Calculated properties

We ran r2SCAN+U on lithium indium oxide [R-3m] and found that its magnetic moment is 0.00 μB/formula unit.